First-principles data

Task: estimate the PBE0 result for substitutional La on the Zr site neighboring substitutional La on the Zr site (La$_\text{Zr}$–La$_\text{Zr}$) in monoclinic zirconia in P2$_1$/c (remark: the host may rearrange around La_Zr–La_Zr(0)).
Answer: binding energy E$_b$ (isolated defects minus complex) for (La$_\text{Zr}$–La$_\text{Zr}$) (q = 0) formed from La$_\text{Zr}$ (q = 0) + La$_\text{Zr}$ (q = 0) 0.86 eV